Simulation summary

- Cs2B6H6 (Fm-3m, No. 225): DFT-r2SCAN band-gap shift per unit pressure -94.9 meV/GPa, calculated dE_g/d ln V 1.31 eV, calculated derivative of the smallest direct gap with respect to ln V 0.56 eV, K 13.8 GPa
- Sr3Sc2TeO9 (P-3m1, No. 164): DFT-r2SCAN band-gap shift per unit pressure 54.4 meV/GPa, calculated dE_g/d ln V -7.96 eV, calculated derivative of the smallest direct gap with respect to ln V -7.86 eV, K 146 GPa
- Li2PbTa2O7 (I4/mmm, No. 139): DFT-r2SCAN band-gap shift per unit pressure 17.2 meV/GPa, calculated dE_g/d ln V -1.64 eV, calculated derivative of the smallest direct gap with respect to ln V 0.31 eV, K 95.2 GPa
- NbOF3 (Cmcm): r²SCAN+rVV10 band-gap shift per unit pressure -2.0 meV/GPa, calculated dE_g/d ln V 0.08 eV, calculated derivative of the smallest direct gap with respect to ln V 0.08 eV, K 40.7 GPa